Task: estimate the r²SCAN+rVV10 result for Ba(OH)Br·2H₂O (space group No. 129).
Answer: electron band mass 0.67 m_e

Q: What does DFT-r2SCAN give for V6Mo5Sn (space group Immm)?
A: The DOS at E_F with SOC is 0.70 per eV per atom.